gadolinium vanadate (I4₁/amd) was studied in r2SCAN meta-GGA, where its volume of the conventional unit cell (Z = 4) equals 330.0 Å³. InN₃Sc₂ (P2₁/m) was studied in GGA-PBEsol, where its volume of the conventional unit cell (12 atoms) equals 139.2 Å³. Within rev-vdW-DF2, Nb₂Se₄Te₂V (P3m1) is found to have a volume of the conventional unit cell (9 atoms) of 212.8 Å³. Within r2SCAN+U, AlCoCs₂O₄ (C2) is found to have a volume of the conventional unit cell (32 atoms) of 556.5 Å³ and a volume per atom of 17.39 Å³. Within r2SCAN meta-GGA, NaCl-type zirconium monosulfide is found to have a volume of the conventional unit cell (8 atoms) of 142.2 Å³. Within BEEF-vdW, CsF₆KTe (P312) is found to have a volume of the conventional unit cell (9 atoms) of 226.0 Å³ and a volume per atom of 25.11 Å³. AsFe₂O₅ (C2/m) was studied in r2SCAN meta-GGA, where its volume of the conventional unit cell equals 411.8 Å³ and its number of atoms in the cell equals 32. ordered In₀.₅Ga₀.₅Sb (Pmc2₁) was studied in GGA-PBE, where its volume of the conventional unit cell equals 265.3 Å³, its number of atoms in the cell equals 8 and its volume per atom equals 33.16 Å³. As₄Mg₂SiSn (I4̄) was studied in r2SCAN meta-GGA, where its volume of the conventional unit cell equals 407.2 Å³ and its number of formula units Z equals 2. Zr3Si2O4 (I4/mmm) was studied in GGA-PBE, where its volume of the conventional unit cell (Z = 2) equals 249.3 Å³. Within r2SCAN+rVV10, As₂Rb₂Sn (Ibam) is found to have a volume of the conventional unit cell of 718.2 Å³ and a number of atoms in the cell of 20. Ge₂PbTa (P4̄m2) was studied in PET-OMAD-S (machine-learned potential), where its volume of the conventional unit cell (Z = 1) equals 113.6 Å³. CuIn₅Se₈ (P4̄2m) was studied in r2SCAN meta-GGA, where its volume of the conventional unit cell equals 394.9 Å³, its number of atoms in the cell equals 14 and its volume per atom equals 28.21 Å³. Within r2SCAN+U, Mn₂O₅P (C2/c) is found to have a volume of the conventional unit cell (Z = 4) of 364.2 Å³ and a volume per atom of 11.38 Å³. GaP₂Sb (P3m1) was studied in GGA-PBEsol, where its volume of the conventional unit cell (8 atoms) equals 191.3 Å³ and its volume per atom equals 23.91 Å³. NaCuZrSeS2 (Cmcm) was studied in r2SCAN meta-GGA, where its volume of the conventional unit cell (Z = 4) equals 496.8 Å³. Within GGA-PBEsol, As₂Ga₂InSb (P3m1) is found to have a volume of the conventional unit cell of 159.3 Å³ and a number of formula units Z of 1. Within GGA-PBE, Ca₅Cr₂Sb₆ (Pbam) is found to have a volume of the conventional unit cell of 762.6 Å³ and a number of formula units Z of 2. Within OFR2, NSnTi₂ (P6₃/mmc) is found to have a volume of the conventional unit cell of 114.3 Å³ and a number of formula units Z of 2. Within vdW-DF-cx, FKOPb (F4̄3m) is found to have a volume of the conventional unit cell (64 atoms) of 1208 Å³. Within MACE-MPA-0 (machine-learned potential), SnZn4O5 (R3m) is found to have a volume of the conventional unit cell (hexagonal axes, Z = 3) of 404.8 Å³. Cu₂FrRbTe₂ (C2/m) was studied in GGA-PBEsol, where its volume of the conventional unit cell (Z = 2) equals 378.9 Å³. Within HISS, FeRuTaZn (F4̄3m) is found to have a volume of the conventional unit cell of 225.9 Å³, a number of atoms in the cell of 16 and a volume per atom of 14.12 Å³. ordered Sr₂.₅Ca₀.₅Mg₂ (P4/mmm) was studied in r2SCAN meta-GGA, where its volume of the conventional unit cell (10 atoms) equals 394.3 Å³. Within PBE+SOC, selenium (P3₁21) (remark: doubtful: it relaxed to a cell whose proportions differ from the given one's by over 8%) is found to have a volume of the conventional unit cell (3 atoms) of 89.57 Å³. CN₃Zr₄ (Pm3̄m) was studied in r2SCAN meta-GGA, where its volume of the conventional unit cell (Z = 1) equals 98.43 Å³. ordered TiCl₁.₅Br₁.₅ (Amm2) was studied in r2SCAN+D3(BJ), where its volume of the conventional unit cell (16 atoms) equals 414.4 Å³. gamma-MoC (P-6m2) was studied in PET-OMat-S (machine-learned potential), where its volume of the conventional unit cell (Z = 1) equals 20.79 Å³. PtSc₄ (I4/m) was studied in r2SCAN meta-GGA, where its volume of the conventional unit cell equals 219.3 Å³, its number of formula units Z equals 2 and its volume per atom equals 21.93 Å³. Li₄Mo₃S₅ (P1̄) was studied in r2SCAN meta-GGA, where its volume of the conventional unit cell (Z = 2) equals 385.9 Å³. Au₃C₆KN₆Rh (P312) was studied in vdW-DF2, where its volume of the conventional unit cell (Z = 1) equals 338.9 Å³. Co₂GaGe (Fm3̄m) was studied in PET-OMat-S (machine-learned potential), where its volume of the conventional unit cell (Z = 4) equals 195.5 Å³ and its volume per atom equals 12.22 Å³.